Calculated properties

Within DFT-PBE, tetragonal Br2 Cl2 Cs3 Rb1 (I4/mmm) is found to have a unit cell volume of 731.4 Å³ and a number of formula units Z of 2.
monoclinic Ag2 Au1 Rb1 S2 (C2/m) was studied in DFT-HSE06, where its unit cell volume (Z = 2) equals 372.7 Å³.
orthorhombic Ba1 Cr1 O4 (Pnma) was studied in r2SCAN+U, where its unit cell volume (24 atoms) equals 369.6 Å³ and its volume per atom equals 15.40 Å³.
Within DFT-HSE06, hexagonal Bi1 Sb1 Sc2 (P6_3/mmc) is found to have a unit cell volume (8 atoms) of 210.7 Å³.
Within PET-MAD-S 1.6 (machine-learned potential), monoclinic Ac2 Te6 Tl3 Y1 (C2/m) is found to have a unit cell volume of 928.1 Å³, a number of atoms in the cell of 24 and a volume per atom of 38.67 Å³.
Within DFT-r2SCAN, orthorhombic Co2 Hf3 Sc1 (Pmc2_1) is found to have a unit cell volume of 215.8 Å³ and a number of formula units Z of 2.
β-MoSi2 (P6_222) was studied in DFT-PBE, where its unit cell volume (9 atoms) equals 121.7 Å³.
Within r2SCAN+SOC, Pd6AuPt (P4/mmm) is found to have a unit cell volume (Z = 1) of 121.9 Å³.
triclinic P2 Ta1 (P-1) was studied in MACE-MPA-0 (machine-learned potential), where its unit cell volume equals 95.94 Å³, its number of atoms in the cell equals 6 and its volume per atom equals 15.99 Å³.
cubic Ag1 Cs1 Mo1 S4 (F-43m) was studied in PET-OMat-S (machine-learned potential), where its unit cell volume (28 atoms) equals 1258 Å³.
Within DFT-r2SCAN, rhombohedral Si1 Sn1 (R3m) is found to have a unit cell volume (hexagonal axes) of 652.2 Å³ and a number of formula units Z of 12.
rhombohedral Ir1 Pd2 Ru1 (R3m) was studied in DFT-r2SCAN, where its unit cell volume (hexagonal axes, 12 atoms) equals 172.6 Å³.
cubic C2 Fe7 In1 (Fm-3m) was studied in BEEF-vdW, where its unit cell volume (40 atoms) equals 462.3 Å³.
Within rev-vdW-DF2, orthorhombic K2 Pt1 S2 (Cmc2_1) is found to have a unit cell volume (Z = 4) of 493.7 Å³.
Within DFT-PBEsol, monoclinic Cr1 Ge1 Mn1 P1 (Cm) (remark: doubtful) is found to have a unit cell volume (8 atoms) of 99.46 Å³.
Within PET-MAD-S 1.6 (machine-learned potential), monoclinic Ge1 Pd3 Ru1 Si3 (Pm) is found to have a unit cell volume of 117.6 Å³ and a number of formula units Z of 1.
Si2C (C2221) was studied in GFN1-xTB (tight binding), where its unit cell volume (24 atoms) equals 324.3 Å³ and its volume per atom equals 13.51 Å³.
SrLiBi (I41md) was studied in PET-OMat-S (machine-learned potential), where its unit cell volume equals 371.9 Å³, its number of atoms in the cell equals 12 and its volume per atom equals 31.00 Å³.
Hf3TiRh4Bi4 (P-43m) was studied in AM05, where its unit cell volume equals 249.8 Å³, its number of formula units Z equals 1 and its volume per atom equals 20.81 Å³.
Within r2SCAN+rVV10, monoclinic S4 Sb3 (C2/m) is found to have a unit cell volume of 350.4 Å³, a number of atoms in the cell of 14 and a volume per atom of 25.03 Å³.
Within DFT-r2SCAN, triclinic Co3 Ge3 Ni1 Si1 Ti2 (P1) is found to have a unit cell volume of 134.3 Å³ and a number of atoms in the cell of 10.
tetragonal Ag1 Ca2 N1 Rh1 (P4/mmm) was studied in SG4, where its unit cell volume (5 atoms) equals 93.70 Å³.
rhombohedral Ag2 Au1 Lu4 Pt1 (R-3m) was studied in vdW-DF-cx, where its unit cell volume (hexagonal axes) equals 499.2 Å³ and its number of atoms in the cell equals 24.
Within DFT-HSE06, trigonal Ni1 O6 Se1 Sr1 (P312) is found to have a unit cell volume of 109.3 Å³ and a number of formula units Z of 1.
Within DFT-r2SCAN, tetragonal As4 Cd1 Hg1 Si2 (I-4) is found to have a unit cell volume of 383.4 Å³ and a number of formula units Z of 2.
Within DFT-r2SCAN, orthorhombic N4 Ti3 (Pnma) is found to have a unit cell volume (28 atoms) of 279.2 Å³.
cubic Cu7 In1 (Fm-3m) was studied in DFT (LDA), where its unit cell volume equals 388.2 Å³ and its number of formula units Z equals 4.
Within SevenNet-l3i5 (machine-learned potential), monoclinic Mo1 Nb1 O8 Ti2 (C2/m) is found to have a unit cell volume of 278.1 Å³, a number of formula units Z of 2 and a volume per atom of 11.59 Å³.
orthorhombic Hf1 Nb2 Tc1 (Immm) was studied in DFT-r2SCAN, where its unit cell volume (Z = 2) equals 141.5 Å³.
MgNi2Pd5 (P4/mmm) was studied in DFT-r2SCAN, where its unit cell volume equals 112.7 Å³, its number of formula units Z equals 1 and its volume per atom equals 14.09 Å³.
Within DFT-PBEsol, FrK2NbO4 (I-42m) is found to have a unit cell volume (16 atoms) of 344.2 Å³ and a volume per atom of 21.51 Å³.
Within DFT-r2SCAN, Be2SnSiP4 (I-4) is found to have a unit cell volume of 292.0 Å³ and a number of formula units Z of 2.